DFT results

Task: estimate the r2SCAN result for InNbO4 [P2/c] (absolute temperature 300 K).
Answer: frequency ω at which the normalized cumulative κ_L reaches 50% 74 1/cm and frequency ω at which the normalized cumulative κ_L reaches 90% 210 1/cm